| formula | symmetry | system | method | remark | result |
|---|---|---|---|---|---|
| monoclinic Tl₂Rb₃I₅ | C2/m | vacant rubidium site, site multiplicity 4, Wyckoff letter i, coordinates 0.2, 0, 0.8 | r²SCAN+rVV10 with HSE06 band edges | further charges may be stable | unpaired electrons (charge 0) 1; unpaired electrons (charge -1) 0.00 |
| hexagonal GaInBP₃ | P6₃mc | -3% equibiaxial strain in (0001) | DFT (r2SCAN) | - | strain normal to the (0001) plane 1.030 % |
| body-centered cubic K(110) on top of cubic CdF₂(110), lattice match 2 | - | - | r²SCAN+rVV10 | this method failed a lab check: work of separation | work of separation 1.77 J/m² |
| Ca2NiRh3Sb4 | P-4m2 | - | DFT (r2SCAN) | - | states at Fermi level with spin-orbit coupling 0.55 per eV per atom |
| orthorhombic PdCaGe | Pnma | - | DFT (r2SCAN) | - | resistivity times mean free path along worst axis 22.7 ×10⁻¹⁶ Ω m² |
| triclinic Sn₈Zn₇Cu₁₅PbLiS₃₂ | P1 | - | r²SCANh | - | density 4.61 g/cm³; energy above competing phases 17 meV/atom |
| B1 calcium polonide | - | - | r²SCAN+rVV10 | - | rms displacement along one axis at 0 K (Ca) 0.056 Å; rms displacement along one axis at 0 K (Po) 0.037 Å |
| CeLuCu2O2S2 | P4mm | - | hybrid DFT (HSE06) | - | calculated band gap 2.33 eV |
| trigonal AlGa₂PAs₂ | P3m1 | - | SevenNet-l3i5 (machine-learned potential) | - | lowest optical phonon at the zone centre (negative if imaginary) 58.89 cm⁻¹ |
| rhombohedral palladium(IV) oxide (PdO₂) | R3̄m | at 600 kelvin | r²SCAN+rVV10 | - | lattice thermal conductivity (a) 130 W/(m K); lattice thermal conductivity (b) 130 W/(m K); lattice thermal conductivity (c) 3.2 W/(m K) |
| monoclinic CrInF₄ | C2/m | at 300 kelvin | r²SCAN+U+rVV10 | - | median free path (heat carriers) 4.0 nm; median speed (heat carriers) 2.8 km/s; median lifetime (heat carriers) 1.1 ps |
| Ag2TcF8 | C2/m | - | DFT (r2SCAN) | - | Curie temperature 160 K; mean field temperature 254 K; Curie Weiss temperature -71 K; magnon bandwidth 390 meV |
| tetragonal AuPdCaSi₂ | I4̄m2 | - | DFT (r2SCAN) | - | unscreened plasma energy of free electrons 5.43 eV; least unscreened plasma energy over polarisations 5.23 eV; lowest plasmon 14.17 eV; plasmonic quality −ε1/ε2 at 633 nm 0.48; sunlight absorbed by an opaque piece 40 %; daylight through a 10 nm film 43 % |
| monoclinic SnCdCu₂Se₃S | Cm | lithium replacing cadmium, at the allowed chemical potentials that minimize its formation energy | r²SCAN with HSE06 band edges | - | formation energy with Fermi level in mid gap 0.31 eV |
| cubic Ru₄Co₂₅ | I4̄3m | - | DFT (r2SCAN) | - | density 9.51 g/cm³; cohesive energy 4.90 eV/atom; states at Fermi level 0.65 per eV per atom |
| hexagonal AlCuDy | P6̄2m | - | DFT (r2SCAN) | - | mean Bader charge (Dy) 1.43 e; mean Bader charge (Cu) -1.75 e; mean Bader charge (Al) 0.32 e |